Task: estimate the r2SCAN result for TiPt2Cu2 (space group #12) (remark: metallic, and in good metals electrons carry most of the heat).
Answer: bulk over shear modulus 2.91, longitudinal sound speed 4.71 km/s, transverse sound speed 2.29 km/s, mean sound speed 2.57 km/s, Debye temperature 319 K and minimum lattice thermal conductivity 0.90 W/(m K)

Q: What does r2SCAN give for ScHfRh (space group P4/nmm) (remark: metallic, and in good metals electrons carry most of the heat)?
A: The bulk over shear modulus is 2.42, the longitudinal sound speed is 4.37 km/s, the transverse sound speed is 2.25 km/s, the mean sound speed is 2.52 km/s, the Debye temperature is 282 K and the minimum lattice thermal conductivity is 0.70 W/(m K).

Q: What does r2SCAN give for Pd3AgSe (space group #205) (remark: metallic, and in good metals electrons carry most of the heat)?
A: The bulk over shear modulus is 5.46, the longitudinal sound speed is 3.90 km/s, the transverse sound speed is 1.50 km/s, the mean sound speed is 1.70 km/s, the Debye temperature is 199 K and the minimum lattice thermal conductivity is 0.59 W/(m K).

Q: What does r2SCAN give for La2Au3Si (space group #25) (remark: metallic, and in good metals electrons carry most of the heat)?
A: The bulk over shear modulus is 3.75, the longitudinal sound speed is 3.29 km/s, the transverse sound speed is 1.46 km/s, the mean sound speed is 1.65 km/s, the Debye temperature is 170 K and the minimum lattice thermal conductivity is 0.42 W/(m K).

Q: What does r2SCAN give for Ti3Rh2Ga3 (space group #189) (remark: metallic, and in good metals electrons carry most of the heat)?
A: The bulk over shear modulus is 2.27, the longitudinal sound speed is 5.65 km/s, the transverse sound speed is 2.98 km/s, the mean sound speed is 3.33 km/s, the Debye temperature is 397 K and the minimum lattice thermal conductivity is 1.0 W/(m K).

Task: estimate the r2SCAN result for cubic strontium hafnate (space group #221).
Answer: bulk over shear modulus 1.63, longitudinal sound speed 6.52 km/s, transverse sound speed 3.78 km/s, mean sound speed 4.20 km/s, Debye temperature 519 K and minimum lattice thermal conductivity 1.4 W/(m K)
In the lab, SrHfO3 (orthorhombic perovskite, Pnma) shows a longitudinal speed of sound of 6118 m/s (ceramic, 298 K, 91% dense, ultrasonic pulse-echo), a transverse speed of sound of 3531 m/s (ceramic, 298 K, 91% dense, ultrasonic pulse-echo) and a Debye temperature of 490 K (ceramic, from elastic constants, 91% dense, ultrasonic pulse-echo).

Q: What does r2SCAN give for Cu5AgP (space group #123) (remark: metallic, and in good metals electrons carry most of the heat)?
A: The bulk over shear modulus is 4.00, the longitudinal sound speed is 4.68 km/s, the transverse sound speed is 2.03 km/s, the mean sound speed is 2.29 km/s, the Debye temperature is 289 K and the minimum lattice thermal conductivity is 0.87 W/(m K).

Task: estimate the r2SCAN result for β-sodium metavanadate.
Answer: bulk over shear modulus 1.58, longitudinal sound speed 4.76 km/s, transverse sound speed 2.79 km/s, mean sound speed 3.09 km/s, Debye temperature 385 K and minimum lattice thermal conductivity 1.0 W/(m K)